At the HISS level, Na₂PdSe₂ (No. 36) shows a computed smallest direct gap of 2.660 eV.
According to r2SCAN meta-GGA, YAg₂AsSe₄ (No. 10) has an elastic constant C44 of 32.4 GPa, an elastic constant C55 of 18.2 GPa, an elastic constant C66 of 14.8 GPa, an elastic constant C15 of 0.5 GPa, an elastic constant C25 of 3.4 GPa and an elastic constant C35 of -10.6 GPa.
According to MACE-MPA-0 (machine-learned potential), the (100) surface of Nb2Pd (Fmmm) (9.0 Å film) has a specific surface energy of 2.2 J/m2.
According to DFT (PBEsol), In₄PAsSb₂ (No. 39) has a mean atomic volume of 30 Å³/atom.
At the r2SCAN meta-GGA level, Mg₂InVN₄ (No. 31) shows a mean atoms-in-molecules (AIM) basin volume for Mg of 5.3 Å3, a mean atoms-in-molecules (AIM) basin volume for In of 15.0 Å3, a mean atoms-in-molecules (AIM) basin volume for V of 7.8 Å3 and a mean atoms-in-molecules (AIM) basin volume for N of 17.3 Å3.
At the r2SCAN meta-GGA level, SrAgZnF6 (C2/c) shows an elastic constant C11 of 92.7 GPa, an elastic constant C12 of 54.9 GPa, an elastic constant C13 of 52.5 GPa, an elastic constant C22 of 108 GPa, an elastic constant C23 of 54.2 GPa and an elastic constant C33 of 64.8 GPa.
At the r²SCAN+rVV10 level, the I4/mcm Pt₃Ge(101)/Fd3̄m LaMg₂(111) interface shows a work of separation of 3.54 J/m2, a minimum atom–atom distance between film and substrate of 2.58 Å and a ΔΦ (Pt₃Ge relative to LaMg₂) of 2.30 eV.
According to r2SCAN meta-GGA, Cm₂OS₂ (No. 14) has a largest local spin moment inside an integration sphere of 6.36 μB, an average spin splitting in the highest 1 eV of occupied states of 0.030 eV and a mean spin splitting ⟨ΔE_s⟩ of the empty bands (lowest 1 eV) of 0.013 eV.
According to r2SCAN meta-GGA, TiPd₆Pt (No. 123) has a computed E_gap of 0.0 eV.
According to HSE06 hybrid DFT, CoCuPd₈ (No. 65) (3 GPa) has an average DOS within approximately ±0.2 eV of the Fermi level of 0.504 states/eV per atom, an electron spin polarization in an energy window around E_F of -62.08 % and a maximum atom-resolved spin moment of 2.542 μB.
According to r²SCAN+U, RbMn3O8 (C2/m) has an energy above the convex hull of 218 meV atom⁻¹ and a density of 3.62 g/cm3.
According to r²SCAN+rVV10, Cs₂Er₂PaS₆ (No. 12) has a valence-band separation E_v1 − E_v2 within the VBM spin channel of 2.31 eV and an absolute VBM↑–VBM↓ separation of 2.30 eV.
According to HSE06 hybrid DFT, NaBaAgSnSe₄ (No. 82) has a computed smallest direct gap of 2.150 eV and a hole eff. mass (directional harmonic avg.) of 0.787 m₀.
At the r²SCAN with HSE06 band edges level, a vacancy on the S sublattice in olivine-type Ca₂SiS₄ (crystallographic site 8d, x/a = 0.17, y/b = 0.54, z/c = 0.27) (remark: further charges may be stable) shows a (+2/+1) defect level above the top of the valence band of 1.49 eV, a (+2/+1) defect level below the bottom of the conduction band of 2.76 eV, a (+1/0) defect level above the top of the valence band of 1.84 eV and a (+1/0) defect level below the bottom of the conduction band of 2.42 eV.
At the PET-OMAD-S+D3(BJ) (machine-learned potential) level, IBr₃ (No. 2) (1 GPa) shows a mean atomic volume of 29 Å³/atom.
At the r²SCAN+rVV10 with HSE06 band edges level, Cm ScAl₃N₄(010) [wurtzite (11-20)] on top of F4̄3m SiGe(110) shows a valence band offset E_v(ScAl₃N₄) − E_v(SiGe) of -2.81 eV and a conduction band offset E_c(ScAl₃N₄) − E_c(SiGe) of 1.22 eV.
According to HSE06 hybrid DFT, a Cu₂GaAlSe₄(101) slab (No. 82) (Se-terminated, with Ga, Se and Al beneath, from the bulk band edges) has a surface ionization potential of 5.8 eV.
At the r²SCAN + spin-orbit coupling level, ScHf₅Co₆ (No. 71) shows a κ (magnetic hardness) of 1.78, a BH_max limit of 19 kJ/m³ and a spin magnetization μ₀M of 0.31 T.
According to r²SCAN shifted to the HSE06 gap, K₂Np₃O₈(SeO₃)₂ (No. 2) has a refractive index at 589 nm at 4° to the c axis of 1.81, a principal refractive index at 589 nm (45° from b) of 1.90 and a refractive index at 589 nm in a direction 28° from the a axis of 1.93.
At the r2SCAN meta-GGA level, AgZn₂F₆ (No. 136) shows a computed smallest direct gap of 0.77 eV.
At the r²SCAN+rVV10 level, Ba3Al2As4 (Pnma) shows an elastic constant C11 of 72.1 GPa, an elastic constant C12 of 24.0 GPa, an elastic constant C13 of 29.0 GPa, an elastic constant C22 of 72.8 GPa, an elastic constant C23 of 25.7 GPa and an elastic constant C33 of 83.2 GPa.
According to r²SCAN+rVV10, OsSbSe (No. 14) has a bulk modulus K of 152 GPa.
According to r²SCAN + spin-orbit coupling, hole transport in CuNbO₃ (No. 12) (remark: The undoped crystal's own electrons and holes change the coefficient by 10 μV/K or more up to 10¹⁹ per cm³ at 900 K, and the second set's often at heavier doping and lower temperature too. Those values, of which some even have their sign reversed, hang on the gap, and on giving electrons and holes the same relaxation time. r2SCAN usually makes a gap too narrow. HSE06 gives these bands a gap of 2.19 eV; The holes are so heavy that they may hop rather than move in bands, which the calculation assumes) has a thermoelectric power (TEP) at room temperature with doping of 1e+18 per cubic centimetre of 808 μV K⁻¹, a thermoelectric power (TEP) at room temperature with doping of 1e+19 per cubic centimetre of 610 μV K⁻¹, a thermoelectric power (TEP) at room temperature with doping of 1e+20 per cubic centimetre of 411 μV K⁻¹ and a thermoelectric power (TEP) at room temperature with doping of 1e+21 per cubic centimetre of 212 μV K⁻¹.
At the r2SCAN meta-GGA level, Ba₂Pt₆GeSb (No. 166) shows an absolute value of the nuclear quadrupole coupling constant of germanium of 50.4 MHz, a highest zero-field quadrupole resonance frequency of the Ge nuclei of 8.40 MHz, a Sb-site V_zz of 3.88 ×10²¹ V/m², an EFG asymmetry parameter η at the Sb site of 0.00, an absolute value of the nuclear quadrupole coupling constant of antimony of 50.9 MHz and a highest zero-field quadrupole resonance frequency of the Sb nuclei of 15.3 MHz.
According to HSE06 hybrid DFT, a vacancy on the O site in a-TeO (atomic ratio Te:O = 33.3:66.7) (site-averaged) (remark: this method failed its lab check; a learned potential made the glass) has a (-1/-2) defect level above the top of the valence band of 2.10 eV, a (-1/-2) defect level below the bottom of the conduction band of 1.82 eV, a (+2/0) defect level above the top of the valence band of 2.02 eV, a (+2/0) defect level below the bottom of the conduction band of 1.90 eV, a (0/-2) defect level above the top of the valence band of 2.55 eV and a (0/-2) defect level below the bottom of the conduction band of 1.37 eV.
At the GW (G0W0@HSE06) level, Si2H8N2 (P21/c) (at 2 GPa) shows a computed smallest direct gap of 5.267 eV.
At the HSE06 hybrid DFT level, HfOI2 (Immm) shows a computed E_gap of 2.2 eV.
At the r2SCAN meta-GGA level, K₂AmF₆ (No. 71) shows a n(F 2p) per atom summed over filled states of 5.6 and an occupied F 2p band centre relative to the VBM of -2.69 eV.
According to r2SCAN meta-GGA, Sc₄Sb₃Se (No. 65) (under biaxial strain of -0.5% in the (001) plane) has a mean atomic volume of 24 Å³/atom.
According to MACE-MPA-0 (machine-learned potential), W8AlC3 (P422) has a highest Γ-point phonon frequency of the simulation cell of 414.1 cm^-1.
According to r²SCAN+rVV10, P42/mnm CrO2(101) on P42/mnm RuO2(101) has a work of separation of 3.46 J/m2, a minimum atom–atom distance between film and substrate of 1.93 Å and a ΔΦ (CrO₂ relative to RuO₂) of 0.479 eV.
According to dielectric-dependent PBE0, the amorphous Tm₂O₃/Si heterojunction (remark: a learned potential made the glass; this method failed its lab check; 4f levels left out) has a computed dielectric film band gap (E_g) of 5.656 eV.